Sr2Si5 (space group Amm2)
functional: a learned potential
height above the crystal of the lowest other structure that a search finds, as a learned potential, and not DFT, relaxes both: -61 meV per atom